Simulation summary

r²SCAN+rVV10 shifted to the HSE06 gap run on NbI2F2 (Immm, no. 71) finished: refractive index at 589 nm for light polarized along a = 2.86, refractive index along the b axis at 589 nm = 1.99, index of refraction along c at a wavelength of 589 nm = 2.42
DFT (r2SCAN) run on Na2CrSb2S6 (C2/m, no. 12) finished: magnetization = 0.10 T, Fermi-level spin polarization = 47 %
DFT (r2SCAN) run on calcium yttrium gold selenide (CaYAuSe3) (Cmcm, no. 63) finished: ΔE_hull = 97 meV per atom, cohesive energy per atom = 4.48 eV/atom, ρ = 6.41 g/cc, formation energy with SOC = -1.614 eV/atom
DFT (r2SCAN) run on K5Pr4Si4O16F (I-4, no. 82) finished: elastic stiffness constant C11 = 170 GPa, elastic stiffness constant C12 = 63.7 GPa, elastic stiffness constant C13 = 60.6 GPa, elastic stiffness constant C33 = 171 GPa, elastic stiffness constant C44 = 42.7 GPa, elastic stiffness constant C66 = 36.1 GPa
r²SCAN+U run on cobalt tin oxide (CoSn2O5) (Cmcm, no. 63), at 300 kelvin finished: a-axis phonon thermal conductivity κph = 7.1 W/m·K, lattice thermal conductivity along [010] = 7.2 W/m·K, lattice thermal conductivity along the c axis = 7.3 W/m·K
DFT (r2SCAN) run on Ti6ON (P-31c), (10-11) surface finished: work function Φ = 3.22 eV
DFT (r2SCAN) run on IrAsS (Pca21, no. 29) finished: lowest ω_opt(Γ) (< 0 if imaginary) = 128.6 cm⁻¹, average lattice thermal conductivity at room temperature = 34.55 W/m·K, isotopically pure lattice thermal conductivity κ_pure at room temperature, averaged over x, y and z = 34.95 W/m·K
r²SCAN + SOC run on NaMnSeS (Pmmn) finished: magnetocrystalline anisotropy K = 0.92 MJ/m³, magnetocrystalline anisotropy energy = 0.46 meV per magnetic atom
DFT (PBEsol) run on cadmium zinc sulfide (CdZnS2) (R3m, no. 160), [0001]–[11-20] shear strain: +4.5% (remark: doubtful) finished: ⟨ε∞⟩ = 6.330, isotropically averaged refractive index n(λ → ∞) = 2.516
DFT (r2SCAN) run on lanthanum ruthenium germanide (LaRuGe2) (R-3m, no. 166) finished: volume = 20.5 Å^3/atom
DFT (r2SCAN) run on intermetallic Rb2HgPb (Cmcm, no. 63) finished: average electron effective mass = 0.63 m₀
DFT (r2SCAN) run on Nb5Cu (P4/mmm) finished: plasma energy ħω_p = 5.88 eV, root-mean-square Fermi velocity = 4.76 ×10⁵ m/s, interconnect figure of merit ρλ = 7.28 ×10⁻¹⁶ Ω m², smallest principal plasma frequency = 4.63 eV, largest principal plasma frequency = 6.42 eV, electrical resistivity times electron mean free path (ρ·λ) for transport along the best axis = 6.02 ×10⁻¹⁶ Ω m²
r²SCAN+rVV10 run on InSbS (R-3m) finished: bulk modulus = 27 GPa
DFT (r2SCAN) run on SrMgSi2P4 (I-4, no. 82) finished: heat of formation = -0.60 eV/atom
hybrid DFT (HSE06) run on Rb2Cd2Se2S (C2/m, no. 12) finished: calculated energy gap = 2.29 eV
r²SCAN+rVV10 run on glassy SiC1.174 (2.598 g/cm3) (remark: a learned potential made the glass; the glass is under strong stress) finished: Cahill–Pohl κ_min at room temperature = 1.6 W/m·K, Cahill-Pohl minimum thermal conductivity at high temperature = 2.4 W/m·K, longitudinal sound speed cL = 9.99 km s⁻¹, vT = 6.42 km s⁻¹
DFT (r2SCAN) run on intermetallic Hf4NiZn3 (P4/mmm, no. 123) finished: calculated band gap with SOC = 0.00 eV
r²SCAN+rVV10 with HSE06 band edges run on Ag2HgSnTe2S2 (C2), La on Hg's site, in the growth that favours it most finished: formation energy with the Fermi level at midgap = 1.47 eV
r²SCAN+rVV10 run on tetragonal ZnSnSb2 (101) deposited on tetragonal CdSnAs2 (101), lattice match 2 finished: reversible work per unit area to separate the interface into two free surfaces = 1.32 J/m², shortest interatomic distance across the interface = 2.45 Å
r²SCAN+rVV10 with HSE06 band edges run on Pnma MoO3(100) on P21/c La2SiO5(100) finished: hole barrier from MoO3 into La2SiO5 = -1.93 eV, electron barrier from La2SiO5 into MoO3 = -4.97 eV
DFT (r2SCAN) run on white tin (Sn), ε = +1.5% along [100], all other strain components zero finished: DOS within ~0.2 eV of EF = 0.452 states/eV per atom, mean Fermi velocity ⟨vF⟩ = 13.10 10⁵ m/s, energy relative to the unstrained structure = 1.561 meV per atom, uniaxial stress (+ tensile, − compressive) = 1.204 GPa
DFT (r2SCAN) run on intermetallic W3Al (Pm-3n, no. 223) finished: interband contribution to ε2 at 0.5 eV = 28, interband contribution to ε2 at 0.75 eV = 41, interband contribution to ε2 at 1 eV = 30, interband contribution to ε2 at 1.25 eV = 24, interband contribution to ε2 at 1.5 eV = 39, interband contribution to ε2 at 2 eV = 27
DFT (r2SCAN) run on iron aluminum silicide (Fe4Al3Si) (I4/mmm, no. 139) finished: ρ = 5.90 g/cc, E_hull (compound itself excluded from the hull) = 73 meV per atom, cohesive energy per atom = 4.45 eV/atom, DOS(EF) = 0.67 per eV per atom
DFT (r2SCAN) run on ScRuIn2 (Cmcm) finished: main component Vzz of the EFG tensor at Sc = 3.69 ×10²¹ V/m², η of the EFG at Sc = 0.78, magnitude of e²qQ/h at the Sc site = 19.6 MHz, highest-frequency Sc NQR line = 3.93 MHz, main component Vzz of the EFG tensor at Ru = -8.00 ×10²¹ V/m², η of the EFG at Ru = 0.19